HSE06+SOC gives free carriers (electrons) in SrSn2F6 (space group C2/c) a thermoelectric power (TEP) at 900 K with doping of 1e+18 per cubic centimetre of -736 μV K⁻¹, a thermoelectric power (TEP) at 900 K with doping of 1e+19 per cubic centimetre of -537 μV K⁻¹, a thermoelectric power (TEP) at 900 K with doping of 1e+20 per cubic centimetre of -340 μV K⁻¹ and a thermoelectric power (TEP) at 900 K with doping of 1e+21 per cubic centimetre of -146 μV K⁻¹.
hybrid DFT (HSE06) gives HgCd2Te3 (space group Cmc21) a theoretical band gap Eg of 1.1 eV.
DFT (r2SCAN) gives Ca2CeO4 (space group Pbam) a net magnetic moment μ of 0.0 μ_B/atom.
DFT (r2SCAN) gives copper germanide (Cu3Ge) (space group Pm-3m) a bare conduction-electron plasma energy Ep of 8.47 eV, a lowest plasmon energy of 17.01 eV, a plasmonic quality factor −ε1/ε2 at 633 nm of 3.5, a solar absorptance αs (opaque) of 22 %, a T_lum (film thickness 10 nm) of 50 % and an average interband contribution to Im(ε) in the 800–2500 nm range of 25.
the study of a defect (r²SCAN, against HSE06's band edges) predicts that nitrogen replacing oxygen in potassium plumbite (K2PbO2) (space group P-1) has a defect formation energy (DFE) with EF at the center of the band gap, under defect-favoring growth conditions of 2.85 eV.
r²SCAN+rVV10 gives PdSCl4 (space group C2/c) a conduction-band effective mass at 4° from the c axis of 0.53 m_0, an effective electron mass at 4° to the a* axis of 0.88 m_0 and an effective electron mass in the b direction of 48 m_0.
r²SCAN+U gives CaNi2O4 (space group I4_1/amd) a n(Ni 3d) per atom summed over filled states of 8.0, a centre of gravity of the occupied Ni 3d states with respect to the top of the valence band of -3.57 eV, a n(O 2p) per atom summed over filled states of 5.1 and a centre of gravity of the occupied O 2p states with respect to the top of the valence band of -3.09 eV.
MS-PBEl predicts that Ti3Te (space group Pm-3n) (+1% uniaxial strain along [001]) has a theoretical band gap Eg of 0.0 eV.
DFT (r2SCAN) gives MgCdSTe (space group R3m) a C33 of 80.14 GPa, a C44 of 13.20 GPa, a VRH Poisson's ratio of 0.341, an aggregate compressional wave velocity VP of 3.990 km/s, a transverse sound velocity vt of the polycrystalline aggregate of 1.961 km/s and an elastic-constant Debye temperature TD of 213.9 K.
r²SCAN+rVV10 predicts that EuIBr (space group Pnma) has a shortest Eu–Br bond length of 3.10 Å and a shortest Eu–I bond length of 3.47 Å.
DFT (r2SCAN) predicts that Nb3P (space group P4_2/n) has a shortest Nb–P bond length of 2.55 Å.
Boltzmann equation in r²SCAN predicts that KInSb3P (space group Pnma) has a coherence fraction κC/(κP + κC) at room temperature from r2SCAN BTE calculations of 5.55 % and an average phonon broadening relative to mode frequency at room temperature from the BTE with the r2SCAN functional of 1.82 %.
r²SCAN+SOC gives hole-type charge carriers in Ba2Cu3P4 (space group Ibam) (remark: The undoped crystal's own electrons and holes change the coefficient by 10 μV/K or more up to 10²¹ per cm³ at 300 K, up to 10²¹ at 600 K and up to 10²¹ at 900 K, and the second set's often at heavier doping and lower temperature too. Those values, of which some even have their sign reversed, hang on the overlap, and on giving electrons and holes the same relaxation time. r2SCAN can close a real gap. HSE06 gives these bands no gap) a thermoelectric power (TEP) at room temperature with doping of 1e+18 per cubic centimetre of 1 μV K⁻¹, a thermoelectric power (TEP) at room temperature with doping of 1e+19 per cubic centimetre of 1 μV K⁻¹, a thermoelectric power (TEP) at room temperature with doping of 1e+20 per cubic centimetre of 0 μV K⁻¹ and a thermoelectric power (TEP) at room temperature with doping of 1e+21 per cubic centimetre of -11 μV K⁻¹.
DFT (r2SCAN) gives K2MgZrMo4O16 (space group C2/m) a n(O 2p) per atom summed over filled states of 4.8 and a centre of gravity of the occupied O 2p states with respect to the top of the valence band of -1.94 eV.
DFT (r2SCAN) gives ZrCo2Si2 (space group I4/mmm) an energy of the highest-frequency phonon mode of 63 meV.
DFT (r2SCAN) gives VWCrRh9 (space group R3m) a n(Rh 4d) per atom summed over filled states of 8.2 and an EF-referenced center of mass of the occupied Rh 4d partial DOS of -3.22 eV.